First-principles data

Calculations on Y2FeAl4Ge2 (I4/mmm) with r²SCAN+DMFT at 600 K with a fixed double counting, paramagnetic yield a paramagnet's gap by DMFT of 0.0 eV, a mass enhancement by DMFT of 1.11, an electronic heat capacity coefficient γ by DMFT, per formula unit of 10.7 mJ/(mol K²), a largest instantaneous local moment along one axis by DMFT of 1.59 μB and a paramagnet's largest lasting local moment along one axis by DMFT of 0.20 μB.
Calculations on Ti2MoAu (P4/mmm) with PBEsol+DMFT at 600 K with a fixed double counting, paramagnetic yield a paramagnet's gap by DMFT of 0.0 eV, a mass enhancement by DMFT of 1.12, an electronic heat capacity coefficient γ by DMFT, per formula unit of 8.9 mJ/(mol K²), a largest instantaneous local moment along one axis by DMFT of 1.71 μB and a paramagnet's largest lasting local moment along one axis by DMFT of 0.09 μB.